Simulation summary

Crystal & Symmetry & Functional & Result \\
\hline
BaGa & Pnma, orthorhombic & r2SCAN & distance to the convex hull 33 meV per atom; E_coh per atom 2.89 eV/atom; Fermi-level density of states 0.42 per eV per atom; Sommerfeld constant without mass enhancement 1.98 mJ/(mol K²); density 4.90 g/cc \\
Cu2Au5Zn2 & C2/m & r2SCAN & distance to the convex hull 25 meV per atom; E_coh per atom 3.21 eV/atom; Fermi-level density of states 0.28 per eV per atom; Sommerfeld constant without mass enhancement 5.94 mJ/(mol K²); density 14.43 g/cc; DFT+SOC formation energy -0.122 eV/atom \\
LaRuSn2 & Cmcm, orthorhombic & r2SCAN & distance to the convex hull 53 meV per atom; E_coh per atom 4.73 eV/atom; Fermi-level density of states 0.75 per eV per atom; Sommerfeld constant without mass enhancement 7.12 mJ/(mol K²); density 7.91 g/cc; DFT+SOC formation energy -0.544 eV/atom \\
Cr6S8Sr & R-3, rhombohedral & r2SCAN & distance to the convex hull 29 meV per atom; E_coh per atom 4.22 eV/atom; Fermi-level density of states 0.09 per eV per atom; Sommerfeld constant without mass enhancement 3.0 mJ/(mol K²); density 3.85 g/cc \\